Calculated properties

Within r2SCAN+rVV10, LaZnAsTe (R3m) is found to have a net magnetization of 0.00 μB per atom.

LuTeCl (P3m1) was studied in r2SCAN+rVV10, where its net magnetization equals 0.00 μB per atom.

Within r2SCAN+U, Ca₂Ni₃O₈ (C2/m) is found to have a net magnetization of 0.00 μB per atom.

Within r²SCAN, TmNiIn (P6̄2m) (remark: 4f moments left out) is found to have a net magnetization of 0.00 μB per atom.

KFeBr₃ (Pnma) was studied in r2SCAN+U+rVV10, where its net magnetization equals 0.00 μB per atom.

Within r2SCAN+rVV10, RbCoTe2 (P-1) is found to have a net magnetization of 0.00 μB per atom.

CuMnO3 (P-1) was studied in r²SCAN, where its net magnetization equals 0.40 μB per atom.

WAsSe (R3̄m) was studied in r²SCAN, where its net magnetization equals 0.00 μB per atom.

Within r²SCAN, ScNiIrSi₃ (I4/mmm) is found to have a net magnetization of 0.00 μB per atom.

MgFe₂O₄ (R3m) was studied in r²SCAN, where its net magnetization equals 0.00 μB per atom. In the lab, MgFe2O4 (spinel, Fd-3m) shows a saturation moment per atom of 0.157 μB (extrapolated to 0 K).

Th₂Au (I4/mcm) was studied in r²SCAN, where its net magnetization equals 0.00 μB per atom.

BaSb₂Te₂S₂ (P2₁/m) was studied in r²SCAN, where its net magnetization equals 0.00 μB per atom.

Within r²SCAN, CsRu₂P₂ (I4/mmm) is found to have a net magnetization of 0.00 μB per atom.

TaNb₂MoS₂ (P4mm) was studied in r2SCAN+rVV10, where its net magnetization equals 0.00 μB per atom.

Within r²SCAN, Ca₂CdN₂ (I4/mmm) is found to have a net magnetization of 0.00 μB per atom.

Within r²SCAN, PbB₂O₃F₂ (P31m) is found to have a net magnetization of 0.00 μB per atom.

NaCrF₃ (Pnma) was studied in r2SCAN+U, where its net magnetization equals 0.00 μB per atom.

Ag₂NiPdF₆ (R3̄) was studied in r2SCAN+U, where its net magnetization equals 0.00 μB per atom.

ZrBeP (P6₃/mmc) was studied in r²SCAN, where its net magnetization equals 0.00 μB per atom.

Within r²SCAN, Pb2SnF6 (Aem2) is found to have a net magnetization of 0.00 μB per atom.

Within r2SCAN+U, KMnF4 (Cmc21) is found to have a net magnetization of 0.00 μB per atom.

Within PBEsol, HfCu (P4/nmm) is found to have a net magnetization of 0.00 μB per atom.

Within r2SCAN+U, Li2CoO3 (C2/c) is found to have a net magnetization of 0.00 μB per atom.

Within PBE, HgS (P6₂22) is found to have a net magnetization of 0.00 μB per atom.

Hg₂BOF₃ (Cm) was studied in r2SCAN+rVV10, where its net magnetization equals 0.00 μB per atom.

Tl₂Ge₂Te₃ (R3̄m) was studied in r2SCAN+rVV10, where its net magnetization equals 0.00 μB per atom.

Within r²SCAN, Li₂CaTa₂O₇ (I4/mmm) is found to have a net magnetization of 0.00 μB per atom.

Within PBE, Zr3Ni8Ga5 (Pm-3m) is found to have a net magnetization of 0.00 μB per atom.

K₂PtTe₂ (Immm) was studied in r²SCAN, where its net magnetization equals 0.00 μB per atom.

tetragonal MgMn₂O₄ was studied in PBE, where its net magnetization equals 0.00 μB per atom. As measured, MgMn2O4 (phase not stated) has a saturation moment per atom of 0.029 μB (4.2 K, approximate).

srilankite ZrTi₂O₆ was studied in r²SCAN, where its net magnetization equals 0.00 μB per atom.

Within r²SCAN, CsCl·3H₂O (P6̄) is found to have a net magnetization of 0.00 μB per atom.